Calculated properties

- orthorhombic CaYAgTe3 in No. 63: r²SCAN orientationally averaged effective hole mass (harmonic average) 0.412 m0
- zinc-blende gallium(III) antimonide, B hopping between interstitial positions, singly positive: r²SCAN migration barrier in all three dimensions 0.76 eV
- BaAg2SnSeS3 in P1, Ba vacancy: r2SCAN+rVV10 with HSE06 band edges charge-state transition level (0/1-) referenced to the VBM 0.04 eV, charge-state transition level (0/1-) under the CBM 1.17 eV, charge-state transition level (1-/2-) referenced to the VBM 0.17 eV, charge-state transition level (1-/2-) under the CBM 1.04 eV
- monoclinic Cu2PdF8 in No. 12: r2SCAN+U+rVV10 magnetic moment per atom 0.00 Bohr magnetons per atom